First-principles data

At the DFT-r2SCAN level, BaAg2Si2 (P4/nmm) shows a unscreened plasma energy of free electrons of 5.02 eV, a least unscreened plasma energy over polarisations of 3.60 eV, a lowest plasmon of 11.82 eV, a plasmonic quality −ε1/ε2 at 633 nm of 0.67, a sunlight absorbed by an opaque piece of 39 % and a daylight through a 10 nm film of 48 %.
At the DFT-r2SCAN level, MgZr4Zn3 (P4/mmm) shows a unscreened plasma energy of free electrons of 2.14 eV, a lowest plasmon of 14.86 eV, a sunlight absorbed by an opaque piece of 44 %, a daylight through a 10 nm film of 17 %, a width of hyperbolic range of 0.00 eV and a mean interband ε2 from 800 to 2500 nm of 32.